Formula & Symmetry & System & Functional & Remark & Conduction-band effective mass [m_0] \\
\hline
arsenic(V) fluoride (AsF5) & P63/mmc & - & r2SCAN+rVV10 & - & 0.84 \\
In8AlGaAs10 & Cm & - & r2SCAN meta-GGA & - & 0.02 \\
SnGeO3 & R-3 & +1% uniaxial strain along [11-20] & rev-vdW-DF2 & doubtful & 0.90 \\
Mg2Sc3AlO8 & R-3m & - & GGA-PBEsol & - & 1.00 \\
AgNbTeO6 & P-31c & - & r2SCAN meta-GGA & - & 0.74 \\
Ag3CuSe2 & Ibam & - & r2SCAN meta-GGA & - & 0.23 \\
SbGa3Se4S2 & Cm & - & vdW-DF-C09 & - & 0.55 \\
Cs2BeGeSe4 & Fddd & - & r2SCAN+rVV10 & - & 1.20 \\